DFT results

1. CsLiBr2 [P4/nmm], free holes: HSE06+SOC Seebeck coefficient (1e+18 cm⁻³ doping, 600 K) 707 μV/K, Seebeck coefficient (1e+19 cm⁻³ doping, 600 K) 509 μV/K, Seebeck coefficient (1e+20 cm⁻³ doping, 600 K) 311 μV/K, Seebeck coefficient (1e+21 cm⁻³ doping, 600 K) 123 μV/K
2. SrCo2Ga3 [Cmcm], Ni substituting for Co, 1 in 8: PET-OMat-S (machine-learned potential) substitutional energy -0.39 eV
3. BaCu2Si2 [Cmcm]: r²SCAN EFG tensor eigenvalue Vzz for Ba 6.66 ×10²¹ V/m², barium electric field gradient (EFG) asymmetry parameter 0.70, absolute value of the nuclear quadrupole coupling constant of barium 38.0 MHz, highest zero-field quadrupole resonance frequency of the Ba nuclei 20.5 MHz, EFG tensor eigenvalue Vzz for Cu -2.92 ×10²¹ V/m², copper electric field gradient (EFG) asymmetry parameter 0.31
4. WOBr4 [I4], vacant oxygen site: r2SCAN+rVV10 with HSE06 band edges (remark: further charges may be stable) no. of unpaired e⁻ (charge +2) 0.00, no. of unpaired e⁻ (charge +1) 1
5. La6PtSe5 [C2/m], strontium on the lanthanum site (site 1 of 2), 1 in 18: GGA-PBEsol average DOS within approximately ±0.4 eV of the Fermi level 0.587 states/eV per atom
6. FeZr2F11 [Ibam]: r2SCAN+U VB1–VB2 splitting in the spin channel of the VBM 0.00 eV
7. CsPb2F5 [I4/mmm], -1.6% uniaxial strain along [100]: r2SCAN+rVV10+SOC theoretical smallest valence-to-conduction band gap at the same k-point 3.607 eV
8. La14Co3Au6 [P3m1]: r²SCAN Fermi-level density of states g(EF) in the presence of SOC 1.01 per eV per atom